Simulation summary

InAu2Mg2Sr (space group P-3m1, no. 164) by r2SCAN => permittivity at 633 nm (ε1) -3.2, permittivity at 633 nm (ε2) 20
ZnPdScY (space group P4mm, no. 99) by r2SCAN => permittivity at 633 nm (ε1) -5.5, permittivity at 633 nm (ε2) 10
Al2AgLaSi (space group Imm2, no. 44) by r2SCAN => permittivity at 633 nm (ε1) 2.7, permittivity at 633 nm (ε2) 18
Pd3La2Ca (space group P4/mmm, no. 123) by r2SCAN => permittivity at 633 nm (ε1) -2.4, permittivity at 633 nm (ε2) 17
MnFe3Al2 (space group Cmmm) by r2SCAN => permittivity at 633 nm (ε1) -5.0, permittivity at 633 nm (ε2) 20
La3Sc2S7 (space group C2/m) by r2SCAN => permittivity at 633 nm (ε1) 5.9, permittivity at 633 nm (ε2) 0.41
CoHf2As2 (space group P6_3/mmc, no. 194) by r2SCAN => permittivity at 633 nm (ε1) 3.4, permittivity at 633 nm (ε2) 26
AlPdV6 (space group Pm-3, no. 200) by r2SCAN => permittivity at 633 nm (ε1) -6.9, permittivity at 633 nm (ε2) 32
Zr3NiN (space group Cmcm) by r2SCAN => permittivity at 633 nm (ε1) -4.6, permittivity at 633 nm (ε2) 23
GaMgBa (space group Pnma, no. 62) by r2SCAN => permittivity at 633 nm (ε1) 0.93, permittivity at 633 nm (ε2) 19
Ac2SI2 (space group R-3m) by r2SCAN+rVV10 => permittivity at 633 nm (ε1) 4.4, permittivity at 633 nm (ε2) 3.0
Ga12PdMg3 (space group P4/mmm, no. 123) by r2SCAN => permittivity at 633 nm (ε1) -40, permittivity at 633 nm (ε2) 22
Nb2ZrSb (space group Cmcm, no. 63) by r2SCAN => permittivity at 633 nm (ε1) 1.5, permittivity at 633 nm (ε2) 20
SrAu6Ge (space group R-3m) by r2SCAN => permittivity at 633 nm (ε1) -5.6, permittivity at 633 nm (ε2) 20
In4Pd2MgCa (space group Amm2, no. 38) by r2SCAN => permittivity at 633 nm (ε1) -6.9, permittivity at 633 nm (ε2) 17
Ga3Rh2 (space group I4/mmm, no. 139) by r2SCAN => permittivity at 633 nm (ε1) 3.1, permittivity at 633 nm (ε2) 13
AuInGa2 (space group P21/m) by r2SCAN => permittivity at 633 nm (ε1) -26, permittivity at 633 nm (ε2) 34
LaRhBr (space group R-3m) by r2SCAN+rVV10 => permittivity at 633 nm (ε1) -0.05, permittivity at 633 nm (ε2) 26
PdSrGe2 (space group R-3m, no. 166) by r2SCAN => permittivity at 633 nm (ε1) -1.1, permittivity at 633 nm (ε2) 15
Al4Ga3Ca (space group P4/mmm, no. 123) by r2SCAN => permittivity at 633 nm (ε1) -3.1, permittivity at 633 nm (ε2) 31
Y8CAs3Te4 (space group R-3m, no. 166) by r2SCAN+rVV10 => permittivity at 633 nm (ε1) 9.0, permittivity at 633 nm (ε2) 5.7
Mn3GeC (space group Pm-3m, no. 221) by r2SCAN => permittivity at 633 nm (ε1) 3.3, permittivity at 633 nm (ε2) 19
Ir2Re (space group Cmcm, no. 63) by r2SCAN => permittivity at 633 nm (ε1) 4.4, permittivity at 633 nm (ε2) 35
ScMg3Pd12 (space group P4/mmm) by r2SCAN => permittivity at 633 nm (ε1) 0.32, permittivity at 633 nm (ε2) 19
Ag2MgLa (space group Amm2, no. 38) by r2SCAN => permittivity at 633 nm (ε1) -8.9, permittivity at 633 nm (ε2) 13
YBa3B24 (space group P4/mmm, no. 123) by r2SCAN => permittivity at 633 nm (ε1) 7.8, permittivity at 633 nm (ε2) 1.2
ZnPdCa2 (space group P2_1/m, no. 11) by r2SCAN => permittivity at 633 nm (ε1) -8.8, permittivity at 633 nm (ε2) 13
AlInMg (space group C2/m, no. 12) by r2SCAN => permittivity at 633 nm (ε1) -39, permittivity at 633 nm (ε2) 19
GaCu2PdSr (space group Imm2, no. 44) by r2SCAN => permittivity at 633 nm (ε1) -10, permittivity at 633 nm (ε2) 11
Hg2Sr3 (space group P4/mbm, no. 127) by r2SCAN => permittivity at 633 nm (ε1) -10, permittivity at 633 nm (ε2) 8.4
IrScY (space group P-62m, no. 189) by r2SCAN => permittivity at 633 nm (ε1) 2.7, permittivity at 633 nm (ε2) 18
Cr2BeB2 (space group P4/mbm) by r2SCAN => permittivity at 633 nm (ε1) 12, permittivity at 633 nm (ε2) 26